DFT results

beta-MgSO4
functional: DFT (r2SCAN)
⟨V_Bader⟩(Mg): 4.9 Å^3
⟨V_Bader⟩(S): 3.3 Å^3
⟨V_Bader⟩(O): 15.4 Å^3

MgSc2In [Cmcm, No. 63]
functional: r²SCAN+rVV10+SOC
formation energy per atom: -0.4 eV per atom

BiCuOSe [P4/nmm, No. 129], copper-site nickel, Δμ at the growth limit of lowest defect ΔHf
functional: r²SCAN with HSE06 band edges
energy of defect formation with the Fermi level at the gap centre: 0.43 eV

Ti3Ru2Au [P4/mmm, No. 123]
functional: DFT (r2SCAN)
wavelength of the reflectance dip: 510 nm
R at the reflectance dip: 51 %